DFT results

## NaLa2CoO6 (#14)
r2SCAN+U results
mean Bader effective charge QB of Na: 0.86 e
mean Bader effective charge QB of La: 2.17 e
mean Bader effective charge QB of Co: 1.79 e
mean Bader effective charge QB of O: -1.16 e